Calculated properties

[HSE06+SOC] hexagonal SrAl2O4 (space group P63, #173), electrons: thermopower S with 1e+18 carriers/cm³ at 600 K = -474 μV K⁻¹, thermopower S with 1e+19 carriers/cm³ at 600 K = -279 μV K⁻¹, thermopower S with 1e+20 carriers/cm³ at 600 K = -110 μV K⁻¹
[HSE06+SOC] TiSnO4 (space group I-4m2, #119), electrons: thermopower S with 1e+18 carriers/cm³ at 600 K = -661 μV K⁻¹, thermopower S with 1e+19 carriers/cm³ at 600 K = -462 μV K⁻¹, thermopower S with 1e+20 carriers/cm³ at 600 K = -264 μV K⁻¹, thermopower S with 1e+21 carriers/cm³ at 600 K = -79 μV K⁻¹
[r2SCAN+SOC] Cs2HgF4 (space group I4/mmm, #139), electrons: thermopower S with 1e+18 carriers/cm³ at 600 K = -528 μV K⁻¹, thermopower S with 1e+19 carriers/cm³ at 600 K = -331 μV K⁻¹, thermopower S with 1e+20 carriers/cm³ at 600 K = -152 μV K⁻¹, thermopower S with 1e+21 carriers/cm³ at 600 K = -45 μV K⁻¹
[r2SCAN+SOC] Ca2P2O7 (space group P21/c), electrons: thermopower S with 1e+18 carriers/cm³ at 600 K = -500 μV K⁻¹, thermopower S with 1e+19 carriers/cm³ at 600 K = -304 μV K⁻¹, thermopower S with 1e+20 carriers/cm³ at 600 K = -128 μV K⁻¹
[r2SCAN+SOC] BaBiO(BO3) (space group Pnma), holes (remark: The holes are so heavy that they may hop rather than move in bands, which the calculation assumes): thermopower S with 1e+18 carriers/cm³ at 600 K = 827 μV K⁻¹, thermopower S with 1e+19 carriers/cm³ at 600 K = 629 μV K⁻¹, thermopower S with 1e+20 carriers/cm³ at 600 K = 430 μV K⁻¹, thermopower S with 1e+21 carriers/cm³ at 600 K = 231 μV K⁻¹
[HSE06+SOC] beta-Hg(IO3)2, electrons: thermopower S with 1e+18 carriers/cm³ at 600 K = -670 μV K⁻¹, thermopower S with 1e+19 carriers/cm³ at 600 K = -472 μV K⁻¹, thermopower S with 1e+20 carriers/cm³ at 600 K = -278 μV K⁻¹, thermopower S with 1e+21 carriers/cm³ at 600 K = -108 μV K⁻¹
[r2SCAN+SOC] Zn2Ge3O8 (space group C2/m, #12), electrons: thermopower S with 1e+18 carriers/cm³ at 600 K = -425 μV K⁻¹, thermopower S with 1e+19 carriers/cm³ at 600 K = -233 μV K⁻¹, thermopower S with 1e+20 carriers/cm³ at 600 K = -81 μV K⁻¹
[HSE06+SOC] SnTa3S6 (space group P63/mcm, #193), holes: thermopower S with 1e+18 carriers/cm³ at 600 K = 19 μV K⁻¹, thermopower S with 1e+19 carriers/cm³ at 600 K = 19 μV K⁻¹, thermopower S with 1e+20 carriers/cm³ at 600 K = 19 μV K⁻¹, thermopower S with 1e+21 carriers/cm³ at 600 K = 15 μV K⁻¹
[HSE06+SOC] Ca3Ga2As4 (space group Pnnm, #58), holes: thermopower S with 1e+18 carriers/cm³ at 600 K = 452 μV K⁻¹, thermopower S with 1e+19 carriers/cm³ at 600 K = 264 μV K⁻¹, thermopower S with 1e+20 carriers/cm³ at 600 K = 124 μV K⁻¹, thermopower S with 1e+21 carriers/cm³ at 600 K = 58 μV K⁻¹
[HSE06+SOC] CdZnSeS (space group R3m, #160), holes: thermopower S with 1e+18 carriers/cm³ at 600 K = 559 μV K⁻¹, thermopower S with 1e+19 carriers/cm³ at 600 K = 364 μV K⁻¹, thermopower S with 1e+20 carriers/cm³ at 600 K = 190 μV K⁻¹, thermopower S with 1e+21 carriers/cm³ at 600 K = 81 μV K⁻¹
[r2SCAN+SOC] SrBeF4 (space group P21/c, #14), electrons: thermopower S with 1e+18 carriers/cm³ at 600 K = -506 μV K⁻¹, thermopower S with 1e+19 carriers/cm³ at 600 K = -310 μV K⁻¹, thermopower S with 1e+20 carriers/cm³ at 600 K = -132 μV K⁻¹
[HSE06+SOC] CaAuScSe3 (space group P21/m), holes: thermopower S with 1e+18 carriers/cm³ at 600 K = 30 μV K⁻¹, thermopower S with 1e+19 carriers/cm³ at 600 K = 212 μV K⁻¹, thermopower S with 1e+20 carriers/cm³ at 600 K = 134 μV K⁻¹, thermopower S with 1e+21 carriers/cm³ at 600 K = 5 μV K⁻¹
[r2SCAN+SOC] LaY2ScSe6 (space group R3, #146), electrons: thermopower S with 1e+18 carriers/cm³ at 600 K = -767 μV K⁻¹, thermopower S with 1e+19 carriers/cm³ at 600 K = -569 μV K⁻¹, thermopower S with 1e+20 carriers/cm³ at 600 K = -371 μV K⁻¹, thermopower S with 1e+21 carriers/cm³ at 600 K = -181 μV K⁻¹
[r2SCAN+SOC] ordered Hg0.5Cd0.5Te (space group I-42d, #122), holes (remark: The undoped crystal's own electrons and holes change the coefficient by 10 μV/K or more up to 10¹⁸ per cm³ at 300 K, up to 10¹⁹ at 600 K and up to 10¹⁹ at 900 K, and the second set's often at heavier doping and lower temperature too. Those values, of which some even have their sign reversed, hang on the gap, and on giving electrons and holes the same relaxation time. r2SCAN usually makes a gap too narrow. HSE06 gives these bands a gap of 0.48 eV): thermopower S with 1e+18 carriers/cm³ at 600 K = -61 μV K⁻¹, thermopower S with 1e+19 carriers/cm³ at 600 K = 257 μV K⁻¹, thermopower S with 1e+20 carriers/cm³ at 600 K = 164 μV K⁻¹, thermopower S with 1e+21 carriers/cm³ at 600 K = 58 μV K⁻¹
[r2SCAN+SOC] SrV2O6 (space group C222), electrons: thermopower S with 1e+18 carriers/cm³ at 600 K = -764 μV K⁻¹, thermopower S with 1e+19 carriers/cm³ at 600 K = -565 μV K⁻¹, thermopower S with 1e+20 carriers/cm³ at 600 K = -367 μV K⁻¹, thermopower S with 1e+21 carriers/cm³ at 600 K = -172 μV K⁻¹
[r2SCAN+SOC] BaCu2GeS4 (space group P3121, #152), electrons: thermopower S with 1e+18 carriers/cm³ at 600 K = -550 μV K⁻¹, thermopower S with 1e+19 carriers/cm³ at 600 K = -357 μV K⁻¹, thermopower S with 1e+20 carriers/cm³ at 600 K = -191 μV K⁻¹, thermopower S with 1e+21 carriers/cm³ at 600 K = -61 μV K⁻¹